Calculated properties

Na3PuTe6Ti2 [C2/m] | r2SCAN+rVV10 | energy above hull 18 meV/atom | cohesive energy 3.75 eV/atom | states at Fermi level 0.05 per eV per atom | unenhanced Sommerfeld coefficient 1.6 mJ/(mol K²) | density 5.69 g/cm³ | formation energy with spin-orbit coupling -1.075 eV/atom
Cu$_{3}$NiY$_{4}$ [Pm] | DFT-r2SCAN | energy above hull 0.0 meV/atom | cohesive energy 4.38 eV/atom | states at Fermi level 0.58 per eV per atom | unenhanced Sommerfeld coefficient 10.96 mJ/(mol K²) | density 5.95 g/cm³
RhMg$_{4}$Ge [C2/c] | DFT-r2SCAN | energy above hull 134 meV/atom | cohesive energy 2.95 eV/atom | states at Fermi level 0.41 per eV per atom | unenhanced Sommerfeld coefficient 5.76 mJ/(mol K²) | density 3.67 g/cm³
PdNb$_{3}$ [Cmmm] | DFT-r2SCAN | energy above hull 16 meV/atom | cohesive energy 6.02 eV/atom | states at Fermi level 0.80 per eV per atom | unenhanced Sommerfeld coefficient 7.52 mJ/(mol K²) | density 9.35 g/cm³
Zr$_{2}$Ba$_{3}$O$_{6}$ [I4/mmm] | DFT-r2SCAN | energy above hull 102 meV/atom | cohesive energy 6.31 eV/atom | states at Fermi level 0.10 per eV per atom | unenhanced Sommerfeld coefficient 2.6 mJ/(mol K²) | density 5.96 g/cm³
AuFe$_{2}$Hf$_{3}$ [P4/mmm] | DFT-r2SCAN | energy above hull 91 meV/atom | cohesive energy 5.57 eV/atom | states at Fermi level 0.56 per eV per atom | unenhanced Sommerfeld coefficient 7.86 mJ/(mol K²) | density 13.7 g/cm³ | formation energy with spin-orbit coupling -0.286 eV/atom
MnSr$_{3}$Sb$_{2}$O$_{9}$ [P-3m1] | r2SCAN+U | energy above hull 26 meV/atom | states at Fermi level 0.016 per eV per atom | unenhanced Sommerfeld coefficient 0.6 mJ/(mol K²) | density 5.94 g/cm³ | formation energy with spin-orbit coupling -2.462 eV/atom
W$_{3}$Ta [P4/mmm] | DFT-r2SCAN | energy above hull 8 meV/atom | cohesive energy 8.05 eV/atom | states at Fermi level 0.33 per eV per atom | unenhanced Sommerfeld coefficient 3.08 mJ/(mol K²) | density 18.64 g/cm³ | formation energy with spin-orbit coupling -0.089 eV/atom
Al$_{5}$NiLa$_{3}$ [P-62m] | DFT-r2SCAN | energy above hull 95 meV/atom | cohesive energy 4.28 eV/atom | states at Fermi level 0.54 per eV per atom | unenhanced Sommerfeld coefficient 11.43 mJ/(mol K²) | density 4.91 g/cm³
V$_{3}$S$_{4}$ (trivanadium tetrasulfide) [P6$_{3}$/m] | DFT-r2SCAN | energy above hull 47 meV/atom | cohesive energy 4.95 eV/atom | states at Fermi level 0.15 per eV per atom | unenhanced Sommerfeld coefficient 2.52 mJ/(mol K²) | density 3.62 g/cm³
MoAl5 [P6322] | DFT-r2SCAN | energy above hull 0.0 meV/atom | cohesive energy 4.20 eV/atom | states at Fermi level 0.16 per eV per atom | unenhanced Sommerfeld coefficient 2.22 mJ/(mol K²) | density 4.22 g/cm³ [measured: MoAl5 (phase not stated): density = 3.981 g/cm³ (X-ray)]
PdSrSb$_{3}$ [Pbcm] | r2SCAN+rVV10 | energy above hull 63 meV/atom | cohesive energy 3.58 eV/atom | states at Fermi level 0.44 per eV per atom | unenhanced Sommerfeld coefficient 5.20 mJ/(mol K²) | density 7.00 g/cm³ | formation energy with spin-orbit coupling -0.621 eV/atom
Bi$_{2}$ZnPd$_{9}$ [P4/mmm] | DFT-r2SCAN | energy above hull 1 meV/atom | cohesive energy 3.87 eV/atom | states at Fermi level 0.29 per eV per atom | unenhanced Sommerfeld coefficient 8.2 mJ/(mol K²) | density 12.24 g/cm³ | formation energy with spin-orbit coupling -0.247 eV/atom
Cu$_{2}$Sc$_{6}$Ge [Immm] | DFT-r2SCAN | energy above hull 92 meV/atom | cohesive energy 4.30 eV/atom | states at Fermi level 0.79 per eV per atom | unenhanced Sommerfeld coefficient 16.65 mJ/(mol K²) | density 4.29 g/cm³
RhCa$_{2}$Si$_{2}$ [C2/m] | DFT-r2SCAN | energy above hull 49 meV/atom | cohesive energy 4.55 eV/atom | states at Fermi level 0.38 per eV per atom | unenhanced Sommerfeld coefficient 4.45 mJ/(mol K²) | density 3.87 g/cm³
CuNiMgY [F-43m] | DFT-r2SCAN | energy above hull 99 meV/atom | cohesive energy 3.77 eV/atom | states at Fermi level 0.65 per eV per atom | unenhanced Sommerfeld coefficient 6.12 mJ/(mol K²) | density 5.62 g/cm³